Computed values

Compound	Symmetry	Case	Functional	Calculated Eg [eV]
NaLi2P	Fm-3m	-	HSE06@PBE	2.1
L12 ScAl3	Pm-3m	at 8 GPa	PBE	0.0
rhombohedral Bi2MgTe4 (bismuth magnesium telluride)	R-3m, rhombohedral	-	HSE06 with spin-orbit coupling	0.1
tetragonal Cs4Br2ClF	I4/mmm, tetragonal	-	HSE06	5.9